WPo3O9 [R-3], scheme: MBD-FI, parts: layers; HSE06 without dispersion (on r2SCAN+rVV10's structures); exfoliation energy in HSE06 without a dispersion term: 20.5 meV/Å²